Calculations on monolayer antimonene on Ag(100) with r2SCAN+rVV10 yield a unrelaxed work of separation of 0.863 J/m², a spacing of 2.57 Å, a work function of the contact of 4.36 eV and a change of vacuum level on adding the sheet of -0.216 eV. With DFT (r2SCAN), we obtain for Ga5Lu3Ni [P-62m, No. 189] a field gradient Vzz (Lu) of -11.1 ×10²¹ V/m², a field gradient's asymmetry (Lu) of 0.27, a quadrupole coupling size (Lu) of 937 MHz, a highest NQR line (Lu) of 199 MHz, a field gradient Vzz (Ni) of 2.62 ×10²¹ V/m² and a field gradient's asymmetry (Ni) of 0.00. With DFT (r2SCAN), we obtain for As3Ga5Te3 [Pmm2, No. 25] a magnetic moment of 0.0 μB/atom. Calculations on substitutional arsenic on the selenium site (AsSe) in CsSe3Sn [P-1, No. 2] (2i site, fractional coordinates 0.19, 0.62, 0.61, growth regime where this defect forms most readily) with r2SCAN+rVV10 with HSE06 band edges yield a formation energy with Fermi level at valence band top (charge +1) of 0.17 eV, a formation energy with Fermi level at valence band top (charge 0) of 1.06 eV and a formation energy with Fermi level at valence band top (charge -1) of 2.43 eV. Calculations on Fe6CN2 [C2/m] with DFT (r2SCAN) yield a shear modulus of 90.7 GPa, a Young's modulus of 229 GPa, a Poisson ratio of 0.26, a density of 6.93 g/cm³, a hydrostatic bulk modulus of 161 GPa and a universal anisotropy index of 0.03. With DFT (r2SCAN), we obtain for GaLaMgPt2 [I-4m2, No. 119] an interband ε2 (0.5 eV) of 99, an interband ε2 (0.75 eV) of 66, an interband ε2 (1 eV) of 39, an interband ε2 (1.25 eV) of 26, an interband ε2 (1.5 eV) of 13 and an interband ε2 (2 eV) of 10. With DFT (r2SCAN), we obtain for TiTaNi [Fmmm] a width of hyperbolic range of 0.00 eV and a mean interband ε2 from 800 to 2500 nm of 58. With r2SCAN+rVV10, we obtain for P6/mmm YSi2(11-20) with a P-6m2 ZrTe(10-11) overlayer a work of separation of 1.83 J/m², a shortest distance across of 2.63 Å and a contact potential of -0.542 eV. With r2SCAN + SOC, we obtain for hole carriers in erniggliite (As2S6SnTl2) (remark: The undoped crystal's own electrons and holes change the coefficient by 10 μV/K or more up to 10¹⁸ per cm³ at 900 K, and the second set's often at heavier doping and lower temperature too. Those values hang on the gap, and on giving electrons and holes the same relaxation time. r2SCAN usually makes a gap too narrow. HSE06 gives these bands a gap of 1.64 eV) a Seebeck coefficient at 300 K (doping 1e+18 per cm³) of 687 μV/K, a Seebeck coefficient at 300 K (doping 1e+19 per cm³) of 489 μV/K, a Seebeck coefficient at 300 K (doping 1e+20 per cm³) of 292 μV/K and a Seebeck coefficient at 300 K (doping 1e+21 per cm³) of 112 μV/K. With vdW-DF3-opt2, we obtain for Bi2S3Sb2 [R-3m, No. 166] a formation energy of -0.3 eV/atom. Calculations on Br6KMgY [P-31c, No. 163] with r2SCAN+rVV10 shifted to the HSE06 gap yield an onset of direct absorption at 1 per μm of 5.62 eV, a computed onset above band gap of 0.11 eV, an onset of direct absorption at 10 per μm of 5.69 eV, a direct absorption at 589 nm of 0.00 per μm and an efficiency of an ideal solar cell 0.5 μm thick by direct absorption of 0.0 %. Calculations on PtSc5Zn4 [P4/mmm, No. 123] with DFT (r2SCAN) yield a shear modulus of 50.6 GPa, a Young's modulus of 128 GPa, a Poisson ratio of 0.27, a density of 6.18 g/cm³, a hydrostatic bulk modulus of 91.7 GPa and a universal anisotropy index of 1.0. Calculations on the (110) surface of Lu2MoO6 [C2/c] with DFT (r2SCAN) yield a surface ionization energy of 7.9 eV. Calculations on Mg14ZnCrO16 [Pmmm] with r2SCAN+U and HSE06 yield a static dielectric constant of 11. Calculations on a vacant oxygen site (VO) in Mg3O4Zn [Cmmm, No. 65] (site multiplicity 4, Wyckoff letter h, frac. coords 0.25 0 0.5) with r2SCAN with HSE06 band edges (remark: further charges may be stable) yield a transition level above valence band (+2/+1) of 2.70 eV, a transition level below conduction band (+2/+1) of 2.59 eV, a transition level above valence band (+1/0) of 3.17 eV and a transition level below conduction band (+1/0) of 2.12 eV. With hybrid DFT (HSE06), we obtain for Si vacancy in Cu2MgSiTe3S [Cm] (remark: further charges may be stable) a transition level above valence band (-2/-3) of 1.29 eV and a transition level below conduction band (-2/-3) of 0.43 eV. With r2SCAN+rVV10 with HSE06 band edges, we obtain for a film of P-1 HfZrO4(001) [baddeleyite (001)] on Pbca HfO2(001), lattice match 3 a valence offset (film less substrate) of 0.297 eV and a conduction offset (film less substrate) of -0.344 eV. With r2SCAN+rVV10, we obtain for C2/m NbAs2(10-1) with an Im-3m Na(110) overlayer a work of separation of 1.22 J/m², a shortest distance across of 2.85 Å and a contact potential of -2.20 eV. With DFT (r2SCAN), we obtain for Ti4VZn [C2/m, No. 12] an elastic constant (C44) of 55.5 GPa, an elastic constant (C55) of 66.3 GPa, an elastic constant (C66) of 87.2 GPa, an elastic constant (C15) of -29.3 GPa, an elastic constant (C25) of 8.6 GPa and an elastic constant (C35) of 17.5 GPa. With PET-OMat-S (machine-learned potential), we obtain for Li2MgSe3SnTe [Cm, No. 8] (remark: without LO-TO splitting) a highest zone-center phonon of 329 cm-1. With DFT (LDA), we obtain for AgBr4Cu2K [I222, No. 23] a mean electronic relative permittivity of 4.070 and a long-wavelength refractive index (mean over directions) of 2.017. Calculations on Cd4HgSe5 [R3m, No. 160] (under 2 GPa pressure) with hybrid DFT (HSE06) yield a computed smallest direct gap of 1.017 eV. Calculations on CHfInSc2 [P4/mmm, No. 123] with HISS+SOC yield an elastic constant C33 of 320.4 GPa, an elastic constant C44 of 101.5 GPa, a Poisson's ratio (Hill average) of 0.172, a longitudinal speed of sound in a polycrystal of 6.114 km/s, a transverse speed of sound in a polycrystal of 3.847 km/s and an elastic Debye temperature of 478.4 K. Calculations on AuCu5La6 [Immm, No. 71] with DFT (r2SCAN) yield a states at the Fermi level of 0.75 per eV per atom. Calculations on AlGaSr2Te5 [Cmc2_1, No. 36] with r2SCAN+rVV10 yield an electron effective mass of 0.32 m_e. With DFT (r2SCAN), we obtain for L10 PtZn a plasma frequency of 7.50 eV, a rms Fermi velocity of 10.3 ×10⁵ m/s, a resistivity times mean free path of 9.32 ×10⁻¹⁶ Ω m², a lowest plasma frequency of 6.13 eV, a highest plasma frequency of 8.10 eV and a resistivity times mean free path along best axis of 7.70 ×10⁻¹⁶ Ω m². Calculations on B6EuO12Ra2 [R-3, No. 148] with DFT (r2SCAN) yield an electrons per atom (filled shells, Eu 5d) of 0.7, a band centre from the Fermi level (filled shells, Eu 5d) of -7.36 eV, an electrons per atom (filled shells, Eu 4f) of 7.0, an electrons per atom (filled shells, B 2p) of 0.9 and a band centre from the Fermi level (filled shells, B 2p) of -9.21 eV. With DFT (r2SCAN), we obtain for VSnSb [Fddd] a states at the Fermi level of 0.43 per eV per atom. With DFT (r2SCAN), we obtain for VAg3Au12 [P4/mmm] a nearest neighbours (Au–Au) of 2.86 Å, a nearest neighbours (V–Au) of 2.86 Å and a nearest neighbours (Ag–Au) of 2.91 Å. With r2SCAN+rVV10, we obtain for PbSeSnTe [Cm, No. 8] a computed band gap of 0.7 eV. With r2SCAN + SOC, we obtain for Ag2BaSe4Sn [I222, No. 23] (remark: The undoped crystal's own electrons and holes change the coefficient by 10 μV/K or more up to 10¹⁸ per cm³ at 600 K and up to 10¹⁹ at 900 K, and the second set's often at heavier doping and lower temperature too. Those values hang on the gap, and on giving electrons and holes the same relaxation time. r2SCAN usually makes a gap too narrow. HSE06 gives these bands a gap of 0.88 eV) a undoped Seebeck coefficient with scattering by density of states (300 K) of -283 μV/K, a undoped Seebeck coefficient with scattering by density of states (600 K) of -123 μV/K and a undoped Seebeck coefficient with scattering by density of states (900 K) of -17 μV/K. With DFT (r2SCAN), we obtain for Na5UO2(HSO4)(SO4)3·H2O [P-1] an elastic constant (C44) of 16.1 GPa, an elastic constant (C55) of 23.6 GPa, an elastic constant (C66) of 14.1 GPa, an elastic constant (C14) of 3.1 GPa, an elastic constant (C15) of 2.1 GPa and an elastic constant (C16) of 6.5 GPa.